At the DFT (r2SCAN) level, Cd$_{3}$Al$_{3}$Sb$_{2}$AsSe$_{3}$ (Cm) shows a unit-cell volume of 665.9 Å³, a number of formula units Z of 2 and a volume per atom of 27.75 Å³.
According to DFT (r2SCAN), LiRuSi2O6 (R3) has a volume of the conventional unit cell (hexagonal axes, 30 atoms) of 254.2 Å³.
According to DFT-LDA, In$_{2}$Al$_{2}$NAs$_{3}$ (Pm) has a volume of the conventional unit cell of 165.1 Å³ and a number of formula units Z of 1.
According to DFT (PBE), InGaCuO$_{4}$ (R3m) has a unit cell volume (hexagonal axes) of 256.8 Å³ and a number of atoms in the cell of 21.